DFT-PBEsol run on Ti4Al2CP [P-3m1] finished: cell volume (8 atoms) = 119.4 Å³, volume per atom = 14.93 Å³
DFT-PBEsol run on GeO6Ti2 [C222] finished: cell volume = 338.4 Å³, number of formula units Z = 2
DFT-r2SCAN run on C54 Ge2Ti [Fddd] finished: cell volume = 379.5 Å³, number of formula units Z = 8
DFT-r2SCAN run on Mg3SiSe4Cl2 [Pnma] finished: cell volume (Z = 4) = 922.0 Å³
r²SCAN+rVV10 run on NiTeZn [P4/nmm] finished: cell volume (Z = 2) = 102.6 Å³
DFT-PBEsol run on GeRu3 [Fm-3m] finished: cell volume (16 atoms) = 219.2 Å³
DFT-r2SCAN run on BiSc8Sn3 [I4mm] finished: cell volume (Z = 2) = 576.9 Å³
MACE-MPA-0 (machine-learned potential) run on Sr2TiIrO6 [P4/mbm] finished: cell volume = 249.0 Å³, number of atoms in the cell = 20, volume per atom = 12.45 Å³
DFT-r2SCAN run on CuMgSn [F-43m] finished: cell volume (Z = 4) = 235.8 Å³
DFT-r2SCAN run on GaHfSc2 [P-3m1] finished: cell volume = 499.7 Å³, number of atoms in the cell = 24
optPBE-vdW run on Ag2BrCl [I-42d] finished: cell volume = 475.3 Å³, number of atoms in the cell = 16
DFT-r2SCAN run on B3Ga2InN3P3 [P31m] finished: cell volume (12 atoms) = 149.3 Å³
DFT-r2SCAN run on AlCaIr [Pnma] finished: cell volume = 231.0 Å³, number of atoms in the cell = 12, volume per atom = 19.25 Å³
DFT-r2SCAN run on AuPd4 [I4/m] finished: cell volume = 154.5 Å³, number of formula units Z = 2
B3LYP run on Ni4B3 [Pnma] finished: cell volume = 236.9 Å³, number of formula units Z = 4, volume per atom = 8.460 Å³
DFT-r2SCAN run on Hf2NbSc [Pmm2] finished: cell volume = 86.07 Å³, number of atoms in the cell = 4